Calculated properties

DFT-r2SCAN gives orthorhombic indium(III) tungstate a volume of the unit cell of 1274 Å³ and a number of atoms in the cell of 68.

DFT-PBEsol gives AgYO2 (space group P2/m, monoclinic) a cell volume of 121.1 Å³, a number of atoms in the cell of 8 and a volume per atom of 15.13 Å³.

DFT-r2SCAN gives ordered In0.4Al0.6P (space group I-4m2, tetragonal) a volume of the conventional unit cell of 448.2 Å³, a number of atoms in the cell of 20 and a volume per atom of 22.41 Å³.

PET-OMat-S (machine-learned potential) gives MgLi2Cl4 (space group Cmmm, orthorhombic) a cell volume V of 280.4 Å³, a number of atoms in the cell of 14 and a volume per atom of 20.03 Å³.

EAM (force field) predicts that AlNiPt2Co2 (space group P4mm, tetragonal) (remark: doubtful: it relaxed to a cell whose proportions differ from the given one's by over 8%) has a cell volume of 78.66 Å³ and a number of formula units Z of 1.

WC gives Na2BaS2 (space group P-3m1) a unit cell volume of 134.0 Å³ and a number of atoms in the cell of 5.

DFT-r2SCAN predicts that W2Ta3Hf3C8 (space group P2/m, monoclinic) has a unit cell volume (Z = 1) of 181.4 Å³.

DFT-PBE gives MoLa2O6 (space group R-3, rhombohedral) a cell volume (hexagonal axes) of 552.0 Å³ and a number of atoms in the cell of 27.

MACE-MPA-0 (machine-learned potential) gives WC3O8 (space group C2, monoclinic) a conventional cell volume of 232.9 Å³, a number of atoms in the cell of 24 and a volume per atom of 9.704 Å³.

r2SCAN+rVV10 predicts that InSnF5 (space group P4) has a unit-cell volume (Z = 1) of 121.8 Å³.

DFT-r2SCAN predicts that Rb2OTe (space group P321) has a unit cell volume of 769.2 Å³, a number of atoms in the cell of 24 and a volume per atom of 32.05 Å³.

DFT-HSE06 gives W2ZnSrNa8N8 (space group C2, monoclinic) a unit-cell volume of 606.4 Å³, a number of atoms in the cell of 40 and a volume per atom of 15.16 Å³.

PET-MAD-S 1.6+D3(BJ) (machine-learned potential) gives HfI4 (space group P2/c) a volume of the unit cell of 400.5 Å³ and a number of atoms in the cell of 10.

r2SCAN+rVV10 predicts that GdK3Br3Cl3 (space group P2_1, monoclinic) has a unit cell volume (20 atoms) of 650.8 Å³.

PET-OMAD-S+D3(BJ) (machine-learned potential) predicts that Li2ZnSiSe2Te2 (space group C2) has a volume of the unit cell of 377.7 Å³ and a number of atoms in the cell of 16.

r2SCAN+rVV10 gives RuNbCrSe6 (space group P-1, triclinic) a volume of the unit cell of 381.1 Å³, a number of atoms in the cell of 18 and a volume per atom of 21.17 Å³.